Computed values

crystal  space group  system  functional  remark  result
Y2VRu5Si2  P4/mbm  -  r2SCAN  -  main component V_zz of the EFG tensor at Si 0.60 ×10²¹ V/m²; η_Q(Si) 0.27
Cs2ZrSe3  Cmcm  -  r²SCAN+rVV10  -  vibrational free energy at 50 K 18 meV/atom; vibrational free energy at 100 K 9 meV/atom; vibrational free energy at 200 K -23 meV/atom; vibrational free energy at 298 K -67 meV/atom; vibrational free energy at 600 K -246 meV/atom; vibrational free energy at 1000 K -543 meV/atom
Co3Sn2S2  #166  -  r2SCAN  -  percent change in lattice parameter a per 1% change in volume 0.35; Δc/c (%) per 1% ΔV/V 0.29
Cu2MnZrS4  #121  -  r2SCAN  -  energy above hull (E_hull) 61 meV/atom; cohesive energy per atom 4.56 eV per atom; density ρ 4.10 g/cm3
SrNpO2(SeO3)2  P-1  -  r2SCAN  -  magnetic moment per atom 0.00 μB/atom
Hf4ZrSSe9  #156  neutral hydrogen in an interstitial position, 45-atom cell, μ_i = μ_i(pure element)  PET-OMat-S+D3(BJ) (machine-learned potential)  -  defect formation energy 0.91 eV
Sr3AgBiO6  #167  -  r2SCAN  -  energy above hull (E_hull) 3 meV/atom; cohesive energy per atom 4.58 eV per atom; density ρ 6.57 g/cm3; E_form (SOC) -2.036 eV per atom
Hg4Se3S  #215  -  PBEsol  -  heat of formation -0.19 eV per atom
AuIrO2  #194  -  HSE06  -  average volume per atom 13.0 Å³ per atom
GeSb2Te4(10-17) slab  #160  -  r²SCAN+rVV10  may be polar  surface formation energy 0.40 J m⁻²
Na5Nd4Si4O16F  #82  -  r2SCAN  -  average volume per atom 13.0 Å³ per atom
GdOF  #129  -  HSE06  -  average volume per atom 12.3 Å³ per atom
SrPtAgAl5  #44  -  r2SCAN  -  resistivity–mean free path product along the worst axis 19.4 ×10⁻¹⁶ Ω m²
Zr3NbRh2  P4/mmm  -  r2SCAN  -  single-crystal elastic constant C11 196 GPa; single-crystal elastic constant C12 182 GPa; single-crystal elastic constant C13 108 GPa; single-crystal elastic constant C33 221 GPa; single-crystal elastic constant C44 48.3 GPa; single-crystal elastic constant C66 53.3 GPa
P-3m1 SrZn2As2(0001) on Fd-3m Ge(111)  -  -  r²SCAN+rVV10  -  shortest nearest-neighbour distance across the interface 2.46 angstrom
La2FeAlO6  #87  cadmium on the iron site, 1 in every 4 substituted  SCAN0  not the ground state  calculated HOMO-LUMO gap 3.242 eV; net spin magnetisation per cell 12 μB; largest local magnetic moment (spin contribution) 4.275 μB